HSE06 run on MnO2 (Pbcn) finished: average altermagnetic spin splitting (HSE06) = 0.062 eV